First-principles data

compound	space group	functional	net moment without the 4f moments of Dy [μB per formula unit]
GdDyH2Br4	P-6m2	r2SCAN+rVV10	0.00